[r2SCAN with HSE06 band edges] Ba6SrZr(BO3)6 (R-3), interstitial H: transition level above valence band (+1/-1) = 3.44 eV, transition level below conduction band (+1/-1) = 2.43 eV
[DD-RSH-CAM] BaTe2 (I4/mcm), As atom occupying a Te lattice site (As_Te): transition level above valence band (0/-1) = 0.47 eV, transition level below conduction band (0/-1) = 0.86 eV
[r2SCAN with HSE06 band edges] forsterite (Mg2O4Si) (Pnma), Li atom occupying a Mg lattice site (Li_Mg), Wyckoff position 4a (0, 0, 0) (remark: further charges may be stable): transition level above valence band (0/-1) = 1.87 eV, transition level below conduction band (0/-1) = 4.83 eV
[HSE06] takedaite (B2Ca3O6), O self-interstitial (O_i) (remark: further charges may be stable): transition level above valence band (+1/0) = 0.61 eV, transition level below conduction band (+1/0) = 6.15 eV, transition level above valence band (0/-2) = 2.91 eV, transition level below conduction band (0/-2) = 3.84 eV
[HSE06] Bi2Mg2Sr (P-3m1), Sr self-interstitial (Sr_i) (remark: further charges may be stable): transition level above valence band (+2/+1) = 1.11 eV, transition level below conduction band (+2/+1) = 0.02 eV, transition level above valence band (+1/0) = 1.13 eV, transition level below conduction band (+1/0) = 0.00 eV
[HSE06] GeN4SiZn2 (I-4), Al atom occupying a Si lattice site (Al_Si): transition level above valence band (+1/0) = 0.23 eV, transition level below conduction band (+1/0) = 3.78 eV, transition level above valence band (0/-1) = 0.48 eV, transition level below conduction band (0/-1) = 3.52 eV
[HSE06] α-SrSiO3 (C2/c), interstitial H: transition level above valence band (+1/-1) = 4.37 eV, transition level below conduction band (+1/-1) = 2.05 eV
[HSE06] scheelite-type O4VY (I41/a), vanadium self-interstitial (remark: further charges may be stable): transition level above valence band (+2/0) = 2.44 eV, transition level below conduction band (+2/0) = 1.96 eV, transition level above valence band (0/-1) = 3.80 eV, transition level below conduction band (0/-1) = 0.60 eV